Calculated properties

Ba$_{2}$Pd$_{6}$GaBi in C2/m
functional: r²SCAN
free-carrier plasma energy without interband screening: 2.61 eV
minimum principal-axis bare plasma energy ħω_p,min: 1.91 eV
position of the lowest plasmon resonance: 21.09 eV
solar absorptance of an opaque sample: 47 %
visible light transmittance of a 10 nm film: 25 %
hyperbolic window width: 0.00 eV